First-principles data

* orthorhombic NbCa$_{2}$N$_{3}$ (#36): r2SCAN meta-GGA (remark: without LO-TO splitting) top zone-centre optical mode 815 cm^-1